DFT results

compound, symmetry, theory, result
TcSbO2F8, P21/c, r²SCAN+rVV10, nearest neighbours (Tc–O) 1.64 Å; nearest neighbours (Tc–F) 1.81 Å; nearest neighbours (Sb–F) 1.87 Å
SnK4As2F14, #2, r²SCAN, nearest neighbours (As–F) 1.78 Å; nearest neighbours (Sn–F) 1.97 Å; nearest neighbours (K–F) 2.63 Å
Sn2PtHf6, #189, r²SCAN, nearest neighbours (Hf–Pt) 2.68 Å; nearest neighbours (Hf–Sn) 3.00 Å
CdBaNaAs2, #12, r²SCAN+rVV10, nearest neighbours (As–As) 2.51 Å; nearest neighbours (Cd–As) 2.73 Å; nearest neighbours (Na–As) 2.90 Å; nearest neighbours (Ba–As) 3.26 Å
Ti2AmO6, #12, r²SCAN, nearest neighbours (Ti–O) 1.85 Å; nearest neighbours (Am–O) 2.19 Å
La5Cu4GaAl15, I4mm, r²SCAN, nearest neighbours (Cu–Al) 2.42 Å; nearest neighbours (Ga–Al) 2.51 Å; nearest neighbours (La–Al) 3.20 Å
W3Te4, #148, r²SCAN+rVV10, nearest neighbours (W–W) 2.66 Å; nearest neighbours (W–Te) 2.75 Å
SnZn2AuCa, #107, r²SCAN, nearest neighbours (Au–Zn) 2.61 Å; nearest neighbours (Au–Sn) 2.69 Å; nearest neighbours (Ca–Au) 3.28 Å
CuSi2P3, #44, r²SCAN, nearest neighbours (Si–P) 2.21 Å; nearest neighbours (Cu–P) 2.26 Å
Tl3Rb2CsCl6, #12, r²SCAN+rVV10, nearest neighbours (Tl–Cl) 3.11 Å; nearest neighbours (Rb–Cl) 3.24 Å; nearest neighbours (Cs–Cl) 3.36 Å
Li7Yb2CuN4, Imm2, r²SCAN, nearest neighbours (Cu–N) 1.84 Å; nearest neighbours (Li–N) 1.85 Å; nearest neighbours (Yb–N) 2.39 Å
SnAu3Ag12, #123, r²SCAN, nearest neighbours (Ag–Au) 2.89 Å; nearest neighbours (Ag–Ag) 2.90 Å; nearest neighbours (Ag–Sn) 2.93 Å
LiRb2BrF6, #59, r²SCAN, nearest neighbours (Li–F) 1.82 Å; nearest neighbours (Br–F) 1.91 Å; nearest neighbours (Rb–F) 2.77 Å
TaO2 (tantalum dioxide), #14, r²SCAN, nearest neighbours (Ta–O) 1.95 Å
PuCu3Cs2Cl12, #12, r²SCAN+U+rVV10, nearest neighbours (Cu–Cl) 2.26 Å; nearest neighbours (Pu–Cl) 2.60 Å; nearest neighbours (Cs–Cl) 3.67 Å
Au4AgCa2Ge3, #115, r²SCAN, nearest neighbours (Au–Ge) 2.45 Å; nearest neighbours (Ag–Au) 2.69 Å; nearest neighbours (Ca–Ge) 3.32 Å
VCrP4, Cm, r²SCAN, nearest neighbours (P–P) 2.21 Å; nearest neighbours (Cr–P) 2.34 Å; nearest neighbours (V–P) 2.40 Å
Hg3O2Cl2, #14, r²SCAN, nearest neighbours (Hg–O) 2.07 Å; nearest neighbours (Hg–Cl) 2.72 Å
ordered ScPd2Ga0.5Al0.5, #164, r²SCAN, nearest neighbours (Pd–Al) 2.57 Å; nearest neighbours (Pd–Ga) 2.57 Å; nearest neighbours (Sc–Pd) 2.83 Å
CoCaC, #14, r²SCAN, nearest neighbours (Co–C) 1.82 Å; nearest neighbours (Ca–C) 2.75 Å
Zn2Ni, #62, r²SCAN, nearest neighbours (Ni–Zn) 2.48 Å
HfPbTl2Se4, #15, r²SCAN+rVV10, nearest neighbours (Hf–Se) 2.65 Å; nearest neighbours (Pb–Se) 3.04 Å; nearest neighbours (Tl–Se) 3.15 Å
Co7Cr, #225, r²SCAN, nearest neighbours (Co–Co) 2.50 Å; nearest neighbours (Cr–Co) 2.50 Å
NASICON-type RbTi2P3O12, -, r²SCAN, nearest neighbours (P–O) 1.53 Å; nearest neighbours (Ti–O) 1.94 Å; nearest neighbours (Rb–O) 2.88 Å
PtZnSr2O6, #14, r²SCAN, nearest neighbours (Pt–O) 1.95 Å; nearest neighbours (Zn–O) 2.05 Å; nearest neighbours (Sr–O) 2.51 Å
C2H12Fe2N2O10P2, #14, r²SCAN+U+rVV10, nearest neighbours (H–O) 0.97 Å; nearest neighbours (N–H) 1.03 Å; nearest neighbours (H–C) 1.09 Å; nearest neighbours (P–O) 1.51 Å; nearest neighbours (Fe–O) 1.99 Å
Pd8Ca3Sb, #160, r²SCAN, nearest neighbours (Pd–Pd) 2.69 Å; nearest neighbours (Pd–Sb) 2.77 Å; nearest neighbours (Ca–Pd) 3.01 Å
In3CeNa4S8, #166, r²SCAN, nearest neighbours (In–S) 2.67 Å; nearest neighbours (Na–S) 2.80 Å; nearest neighbours (Ce–S) 2.81 Å
PaTm2Tl2S6, #12, r²SCAN+rVV10, nearest neighbours (Tm–S) 2.70 Å; nearest neighbours (Pa–S) 2.73 Å; nearest neighbours (Tl–S) 3.21 Å
RbLi6NbO6, R-3m, r²SCAN, nearest neighbours (Li–O) 1.94 Å; nearest neighbours (Nb–O) 2.02 Å; nearest neighbours (Rb–Li) 2.97 Å
IrSc2Si3, #8, r²SCAN, nearest neighbours (Ir–Si) 2.35 Å; nearest neighbours (Sc–Ir) 2.77 Å; nearest neighbours (Sc–Si) 2.81 Å
CeAgTlBr6, #163, r²SCAN+rVV10, nearest neighbours (Ce–Br) 2.80 Å; nearest neighbours (Ag–Br) 2.84 Å; nearest neighbours (Tl–Br) 3.21 Å